Al<sub>2</sub>CS (space group I-42d) | HSE06 | conventional cell volume: 242.4 Å³ | number of formula units Z: 4
Li<sub>2</sub>MnSn<sub>3</sub>O<sub>8</sub> (space group R-3m) | r2SCAN+U | unit cell volume (hexagonal axes): 520.0 Å³ | number of atoms in the cell: 42
La<sub>8</sub>Bi<sub>5</sub>As (space group I-4) | r2SCAN+rVV10 | unit cell volume: 925.7 Å³ | number of formula units Z: 2
ordered Mg<sub>0.25</sub>Cd<sub>0.5</sub>Zn<sub>0.25</sub>As (space group P2<sub>1</sub>) | r2SCAN | unit cell volume: 358.2 Å³ | number of atoms in the cell: 16
SnGeSe2 (space group R3m) | r2SCAN | unit-cell volume (hexagonal axes, 12 atoms): 311.2 Å³
CrCoB<sub>2</sub> (space group Amm2) | PBE | cell volume: 65.09 Å³ | number of formula units Z: 2
Pd<sub>2</sub>PtAg (space group P4/mmm) | HSE06 | conventional cell volume: 62.34 Å³ | number of formula units Z: 1 | volume per atom: 15.58 Å³
ordered In<sub>0.25</sub>Ga<sub>0.75</sub>As (space group Amm2) | PBE | unit cell volume: 405.5 Å³ | number of atoms in the cell: 16
CdP<sub>2</sub> (space group I4<sub>1</sub>22) | PBEsol | volume of the unit cell: 260.6 Å³ | number of atoms in the cell: 12 | volume per atom: 21.71 Å³
Cu<sub>2</sub>AgZn (space group P4/mmm) | LDA | unit cell volume: 50.95 Å³ | number of atoms in the cell: 4
MnFe<sub>2</sub>Co (space group Imm2) | PET-OMat-S (machine-learned potential) | unit cell volume: 91.40 Å³ | number of atoms in the cell: 8
AgAuGa<sub>2</sub>Te<sub>4</sub> (space group I-4) | r2SCAN+rVV10 | volume of the unit cell: 477.1 Å³ | number of formula units Z: 2
Sm<sub>2</sub>SCl<sub>4</sub> (space group C2/c) | r2SCAN | cell volume V: 683.2 Å³ | number of atoms in the cell: 28
Hf<sub>2</sub>AlSiGe (space group Imm2) | r2SCAN | conventional cell volume: 171.1 Å³ | number of formula units Z: 2 | volume per atom: 17.11 Å³
NaAuF<sub>4</sub> (space group C2/m) | PBEsol | unit cell volume: 187.6 Å³ | number of formula units Z: 2
CsCaBiBr<sub>6</sub> (space group P312) | PBEsol | unit cell volume (9 atoms): 376.3 Å³
Ba<sub>2</sub>CaMgC<sub>4</sub>O<sub>12</sub> (space group Pm) | PBEsol | unit cell volume (20 atoms): 250.5 Å³
InGaZnO<sub>4</sub> (space group R3m) | PET-MAD-S 1.6+D3(BJ) (machine-learned potential) | unit cell volume (hexagonal axes): 242.3 Å³ | number of atoms in the cell: 21 | volume per atom: 11.54 Å³
dhcp Pd (space group P6<sub>3</sub>/mmc) | r2SCAN | unit-cell volume (4 atoms): 59.81 Å³ | volume per atom: 14.95 Å³
MnCuP (space group Pnma) | r2SCAN+rVV10 | unit cell volume (12 atoms): 159.2 Å³ | volume per atom: 13.27 Å³
SnGe<sub>2</sub>Si<sub>3</sub>N<sub>8</sub> (space group Pm) | PBEsol | unit-cell volume: 168.8 Å³ | number of formula units Z: 1
ordered NaGa<sub>0.5</sub>Al<sub>0.5</sub>Se<sub>2</sub> (space group I-4) | r2SCAN+rVV10 | cell volume (16 atoms): 410.4 Å³ | volume per atom: 25.65 Å³
Hf2VGe2 (space group P4/mbm) | PBEsol | volume of the unit cell: 168.4 Å³ | number of atoms in the cell: 10
PtAsS (space group P-6m2) | r2SCAN | unit cell volume: 332.6 Å³ | number of atoms in the cell: 9
Ca2N2Se (space group P-1) | r2SCAN | unit cell volume: 185.4 Å³ | number of atoms in the cell: 10
Al<sub>5</sub>GaP<sub>2</sub>As<sub>3</sub>Sb (space group Cm) | r2SCAN | unit cell volume (24 atoms): 552.5 Å³
Ta<sub>3</sub>Ru (space group Fm-3m) | PET-OMAD-S (machine-learned potential) | volume of the unit cell (16 atoms): 261.9 Å³
Zr<sub>2</sub>TiCo<sub>2</sub>Si<sub>3</sub> (space group Cmc2<sub>1</sub>) | PBEsol | conventional cell volume (Z = 4): 465.2 Å³
Mn<sub>3</sub>CoIr<sub>2</sub>Ge<sub>6</sub> (space group Cmmm) | PBEsol | cell volume V: 364.7 Å³ | number of atoms in the cell: 24
GdAgOSe (space group I41md) | SevenNet-l3i5 (machine-learned potential) | unit cell volume (Z = 4): 323.2 Å³
Si5Ge3 (space group P-43m) | r2SCAN+rVV10 | volume of the conventional unit cell: 167.7 Å³ | number of atoms in the cell: 8 | volume per atom: 20.96 Å³
GdIr<sub>2</sub>Ga<sub>2</sub> (space group I4/mmm) | HSE06 | unit cell volume (10 atoms): 179.5 Å³